Simulation summary

With r²SCAN+rVV10, we obtain for Rb2SiOSe2 [C2/m, no. 12] (remark: elastically unstable) a single-crystal elastic constant C44 of -5.7 GPa, a single-crystal elastic constant C55 of 13.8 GPa, a single-crystal elastic constant C66 of -1.6 GPa, a single-crystal elastic constant C15 of 0.7 GPa, a single-crystal elastic constant C25 of -1.3 GPa and a single-crystal elastic constant C35 of -5.8 GPa.
Calculations on ScNiCu [Cmcm, no. 63] with DFT-r2SCAN yield a single-crystal elastic constant C44 of 36.9 GPa, a single-crystal elastic constant C55 of 72.3 GPa and a single-crystal elastic constant C66 of 44.9 GPa.
With DFT-r2SCAN, we obtain for Mg2Pt3Al [Cmmm] a single-crystal elastic constant C44 of 86.6 GPa, a single-crystal elastic constant C55 of 86.8 GPa and a single-crystal elastic constant C66 of 107 GPa.
Calculations on Ti2Co6B [Fm-3m, no. 225] with DFT-r2SCAN yield a single-crystal elastic constant C11 of 345 GPa, a single-crystal elastic constant C12 of 171 GPa and a single-crystal elastic constant C44 of 123 GPa.
Calculations on C24H30Ho2O18P6 [P-1] with r²SCAN+rVV10 yield a single-crystal elastic constant C11 of 29.5 GPa, a single-crystal elastic constant C12 of 13.1 GPa, a single-crystal elastic constant C13 of 9.1 GPa, a single-crystal elastic constant C22 of 31.3 GPa, a single-crystal elastic constant C23 of 13.8 GPa and a single-crystal elastic constant C33 of 48.9 GPa.
With r²SCAN+rVV10, we obtain for Sn4SiS6 [Cc] (remark: elastically unstable) a single-crystal elastic constant C11 of 40.9 GPa, a single-crystal elastic constant C12 of 19.6 GPa, a single-crystal elastic constant C13 of 13.6 GPa, a single-crystal elastic constant C22 of 41.5 GPa, a single-crystal elastic constant C23 of 12.8 GPa and a single-crystal elastic constant C33 of 49.3 GPa.
Calculations on Ba5Al5Bi [P-6m2, no. 187] with DFT-r2SCAN yield a single-crystal elastic constant C11 of 62.2 GPa, a single-crystal elastic constant C12 of 15.9 GPa, a single-crystal elastic constant C13 of 14.3 GPa, a single-crystal elastic constant C33 of 65.1 GPa and a single-crystal elastic constant C44 of 17.6 GPa.
Calculations on Ca4Mg3FeSi8O24 [P1, no. 1] with r²SCAN+U yield a single-crystal elastic constant C44 of 58.0 GPa, a single-crystal elastic constant C55 of 70.5 GPa, a single-crystal elastic constant C66 of 72.2 GPa, a single-crystal elastic constant C14 of -6.9 GPa, a single-crystal elastic constant C15 of -32.1 GPa and a single-crystal elastic constant C16 of 31.0 GPa.
With DFT-r2SCAN, we obtain for Ca2Pt3Cu [R-3m, no. 166] a single-crystal elastic constant C11 of 230 GPa, a single-crystal elastic constant C12 of 96.7 GPa, a single-crystal elastic constant C13 of 76.5 GPa, a single-crystal elastic constant C33 of 209 GPa, a single-crystal elastic constant C44 of 42.3 GPa and a single-crystal elastic constant C14 of 7.7 GPa.
Calculations on Ca3RhCu [Pmmn] with DFT-r2SCAN yield a single-crystal elastic constant C44 of 5.1 GPa, a single-crystal elastic constant C55 of 21.7 GPa and a single-crystal elastic constant C66 of 33.7 GPa.
Calculations on LiBrO4·3H2O [P63mc] with r²SCAN+rVV10 and r²SCAN yield a single-crystal elastic constant C11 of 63.3 GPa, a single-crystal elastic constant C12 of 24.5 GPa, a single-crystal elastic constant C13 of 12.0 GPa, a single-crystal elastic constant C33 of 34.7 GPa and a single-crystal elastic constant C44 of 12.0 GPa.
With DFT-r2SCAN, we obtain for Ca3SbO6 [R-3, no. 148] a single-crystal elastic constant C11 of 173 GPa, a single-crystal elastic constant C12 of 75.6 GPa, a single-crystal elastic constant C13 of 81.1 GPa, a single-crystal elastic constant C33 of 139 GPa, a single-crystal elastic constant C44 of 33.3 GPa and a single-crystal elastic constant C14 of 2.2 GPa.
With r²SCAN+rVV10, we obtain for CsSnS3 [P-1, no. 2] a single-crystal elastic constant C44 of 8.0 GPa, a single-crystal elastic constant C55 of 20.3 GPa, a single-crystal elastic constant C66 of 8.9 GPa, a single-crystal elastic constant C14 of -2.1 GPa, a single-crystal elastic constant C15 of -0.8 GPa and a single-crystal elastic constant C16 of 1.9 GPa.
With DFT-r2SCAN, we obtain for Zr4NbZn5 [P4/mmm, no. 123] (remark: elastically unstable) a single-crystal elastic constant C11 of 128 GPa, a single-crystal elastic constant C12 of 133 GPa, a single-crystal elastic constant C13 of 101 GPa, a single-crystal elastic constant C33 of 156 GPa, a single-crystal elastic constant C44 of 73.4 GPa and a single-crystal elastic constant C66 of 92.4 GPa.
With r²SCAN+rVV10, we obtain for NbTeBr3 [P2/c] a single-crystal elastic constant C44 of 9.2 GPa, a single-crystal elastic constant C55 of 9.3 GPa, a single-crystal elastic constant C66 of 1.2 GPa, a single-crystal elastic constant C15 of -1.0 GPa, a single-crystal elastic constant C25 of -0.3 GPa and a single-crystal elastic constant C35 of -5.0 GPa.
With DFT-r2SCAN, we obtain for Cu2AuZn8 [Imm2] a single-crystal elastic constant C11 of 172 GPa, a single-crystal elastic constant C12 of 69.6 GPa, a single-crystal elastic constant C13 of 85.2 GPa, a single-crystal elastic constant C22 of 161 GPa, a single-crystal elastic constant C23 of 95.3 GPa and a single-crystal elastic constant C33 of 149 GPa.
With DFT-r2SCAN, we obtain for TaFeCoGa [F-43m, no. 216] a single-crystal elastic constant C11 of 306 GPa, a single-crystal elastic constant C12 of 139 GPa and a single-crystal elastic constant C44 of 133 GPa.
Calculations on cubic Hf3N4 [I-43d] with DFT-r2SCAN yield a single-crystal elastic constant C11 of 405 GPa, a single-crystal elastic constant C12 of 125 GPa and a single-crystal elastic constant C44 of 106 GPa.
With r²SCAN+rVV10, we obtain for PtGeS4 [P2/m] a single-crystal elastic constant C11 of 201 GPa, a single-crystal elastic constant C12 of 46.5 GPa, a single-crystal elastic constant C13 of 16.9 GPa, a single-crystal elastic constant C22 of 182 GPa, a single-crystal elastic constant C23 of 18.4 GPa and a single-crystal elastic constant C33 of 29.0 GPa.
Calculations on La8BiSb5 [I-4, no. 82] with r²SCAN+rVV10 yield a single-crystal elastic constant C16 of 0.5 GPa.
Calculations on Ba3Pd4Ga4 [I-43m, no. 217] with DFT-r2SCAN yield a single-crystal elastic constant C11 of 97.1 GPa, a single-crystal elastic constant C12 of 51.8 GPa and a single-crystal elastic constant C44 of 23.5 GPa.
Calculations on PtCu2Au8 [C2/m, no. 12] with DFT-r2SCAN yield a single-crystal elastic constant C44 of 28.4 GPa, a single-crystal elastic constant C55 of 17.0 GPa, a single-crystal elastic constant C66 of 39.9 GPa, a single-crystal elastic constant C15 of -11.7 GPa, a single-crystal elastic constant C25 of 5.0 GPa and a single-crystal elastic constant C35 of 6.0 GPa.
Calculations on Sc5TiN6 [C2/m, no. 12] with DFT-r2SCAN yield a single-crystal elastic constant C44 of 175 GPa, a single-crystal elastic constant C55 of 174 GPa, a single-crystal elastic constant C66 of 179 GPa, a single-crystal elastic constant C15 of 6.8 GPa, a single-crystal elastic constant C25 of -6.5 GPa and a single-crystal elastic constant C35 of 0.1 GPa.
With r²SCAN+U, we obtain for FeInTeO6 [P42nm, no. 102] a single-crystal elastic constant C11 of 246 GPa, a single-crystal elastic constant C12 of 163 GPa, a single-crystal elastic constant C13 of 136 GPa, a single-crystal elastic constant C33 of 397 GPa, a single-crystal elastic constant C44 of 83.5 GPa and a single-crystal elastic constant C66 of 170 GPa.
Calculations on Ba2ScAlSe5 [Cmc21, no. 36] with r²SCAN+rVV10 yield a single-crystal elastic constant C11 of 93.8 GPa, a single-crystal elastic constant C12 of 25.5 GPa, a single-crystal elastic constant C13 of 31.8 GPa, a single-crystal elastic constant C22 of 56.5 GPa, a single-crystal elastic constant C23 of 33.9 GPa and a single-crystal elastic constant C33 of 60.3 GPa.
Calculations on Sr2V3O9 [P21/c, no. 14] with r²SCAN+U yield a single-crystal elastic constant C11 of 157 GPa, a single-crystal elastic constant C12 of 58.5 GPa, a single-crystal elastic constant C13 of 54.9 GPa, a single-crystal elastic constant C22 of 190 GPa, a single-crystal elastic constant C23 of 58.7 GPa and a single-crystal elastic constant C33 of 149 GPa.
With r²SCAN+rVV10, we obtain for C15H12N2OS [P-1, no. 2] a single-crystal elastic constant C11 of 25.6 GPa, a single-crystal elastic constant C12 of 12.9 GPa, a single-crystal elastic constant C13 of 7.5 GPa, a single-crystal elastic constant C22 of 15.4 GPa, a single-crystal elastic constant C23 of 9.3 GPa and a single-crystal elastic constant C33 of 15.4 GPa.
Calculations on ordered SrHf0.5Zr0.5P2 [P2/m, no. 10] with DFT-r2SCAN yield a single-crystal elastic constant C46 of 21.9 GPa.
With r²SCAN+U, we obtain for MgMnF5 [P-1, no. 2] a single-crystal elastic constant C44 of 36.9 GPa, a single-crystal elastic constant C55 of 55.8 GPa, a single-crystal elastic constant C66 of 70.6 GPa, a single-crystal elastic constant C14 of -12.0 GPa, a single-crystal elastic constant C15 of 16.0 GPa and a single-crystal elastic constant C16 of -15.1 GPa.
With DFT-r2SCAN, we obtain for Mg2Pd2In3 [C2/m, no. 12] a single-crystal elastic constant C44 of 41.3 GPa, a single-crystal elastic constant C55 of 32.9 GPa, a single-crystal elastic constant C66 of 21.3 GPa, a single-crystal elastic constant C15 of -4.1 GPa, a single-crystal elastic constant C25 of 2.1 GPa and a single-crystal elastic constant C35 of 22.0 GPa.
With r²SCAN+rVV10, we obtain for Ag2MgGaTe4 [I-4, no. 82] a single-crystal elastic constant C16 of 0.1 GPa.
With DFT-r2SCAN, we obtain for AgInW2O8 [P2/c, no. 13] a single-crystal elastic constant C11 of 157 GPa, a single-crystal elastic constant C12 of 82.5 GPa, a single-crystal elastic constant C13 of 90.1 GPa, a single-crystal elastic constant C22 of 148 GPa, a single-crystal elastic constant C23 of 76.6 GPa and a single-crystal elastic constant C33 of 219 GPa.